At the DFT (r2SCAN) level, non-crystalline B12Fe82Ta6 (remark: a learned potential made the glass; this method failed its lab check) shows a phonon thermal conductivity at 300 K of 0.85 W/mK.

According to DFT (r2SCAN), non-crystalline B18Co7Fe75 (remark: a learned potential made the glass; this method failed its lab check) has a phonon thermal conductivity at 300 K of 0.97 W/mK.

According to DFT (r2SCAN), non-crystalline B16Co71Nb13 (remark: a learned potential made the glass; this method failed its lab check) has a phonon thermal conductivity at 300 K of 0.88 W/mK.

At the DFT (r2SCAN) level, non-crystalline Co68Nb16Si16 (remark: a learned potential made the glass; this method failed its lab check) shows a phonon thermal conductivity at 300 K of 0.82 W/mK.